First-principles data

## monoclinic Li7Si2O6(AsO4) (space group Cm, monoclinic)
r²SCAN results
conventional cell volume (Z = 2): 398.0 Å³
volume per atom: 9.950 Å³

## low-temperature LaIr2Si2
MACE-MPA-0 (machine-learned potential) results
conventional cell volume: 177.7 Å³
number of formula units Z: 2

## rhombohedral ordered Ge0.8Sn0.2 (space group R3m, rhombohedral)
GFN1-xTB (tight binding) results
conventional cell volume (hexagonal axes): 774.9 Å³
number of atoms in the cell: 30

## tetragonal SrZnIn2Sn (space group I4mm, tetragonal)
GGA-PBEsol results
conventional cell volume (Z = 2): 259.0 Å³

## rhombohedral PbReF6 (space group R-3m, rhombohedral)
r²SCAN results
conventional cell volume (hexagonal axes, 24 atoms): 332.4 Å³

## monoclinic FeVO2F4 (space group Pc, monoclinic)
GGA-PBE results
conventional cell volume (Z = 2): 221.1 Å³

## CdNi2O4 (space group Imma)
r2SCAN+U results
conventional cell volume (Z = 4): 308.0 Å³
volume per atom: 11.00 Å³

## monoclinic LaYSbSe (space group P2/m, monoclinic)
HISS results
conventional cell volume: 233.7 Å³
number of atoms in the cell: 8

## tetragonal HfAgGe2 (space group P4/nmm, tetragonal)
HSE results
conventional cell volume: 142.4 Å³
number of formula units Z: 2

## Mn6CN2 (space group P-31m)
LDA results
remark: doubtful: it relaxed to a cell whose proportions differ from the given one's by over 8%
conventional cell volume (9 atoms): 78.00 Å³

## monoclinic Pr2Nd2NBr2Cl3 (space group C2/m, monoclinic)
r2SCAN+rVV10 results
conventional cell volume: 521.2 Å³
number of atoms in the cell: 20
volume per atom: 26.06 Å³

## monoclinic In3GaS4 (space group Cm, monoclinic)
r2SCAN+D3(BJ) results
conventional cell volume: 402.3 Å³
number of formula units Z: 2